Calculated properties

crystal  symmetry  method  energy of formation [eV/atom]
Cm3PS2  Immm  DFT (r2SCAN)  -2.04